Calculated properties

Within r2SCAN, Pt₂AlSn (P2₁/m) is found to have a colour CIELAB (L*) of 77, a colour CIELAB (a*) of 3, a colour CIELAB (b*) of 5 and a colour CIELAB (C*) of 6. Within r2SCAN, MnScInAlO6 (P31m) is found to have a volume of 10.9 Å³ per atom. LaCuGa3 (I4mm) (+2% uniaxial strain along [110]) was studied in r2SCAN, where its density of states within about 0.2 eV of the Fermi level equals 0.325 states/eV per atom, its energy relative to the unstrained cell equals 2.625 meV/atom and its uniaxial stress, positive in tension equals 2.229 GPa. CrIrAl₂ (Fm3̄m) was studied in r2SCAN, where its plasma frequency equals 3.88 eV, its rms Fermi velocity equals 4.95 ×10⁵ m/s, its resistivity times mean free path equals 21.3 ×10⁻¹⁶ Ω m² and its spin polarisation of current equals 19 %.